Calculated properties

Formula; Space group; Method; Result
ScReAl; Imma; DFT-PBEsol; net magnetic moment 0.00 μB per formula unit
Ge1 Mg1 P4 Sc2; #4; r²SCAN+rVV10; magnetic moment 0.00 μB per formula unit
Ag3 Cl8 Co1 Na3; #166; r²SCAN+U; net moment 0.00 μB/formula unit
NiO2; Pnnm; DFT (r2SCAN); total spin moment 0.00 μB per formula unit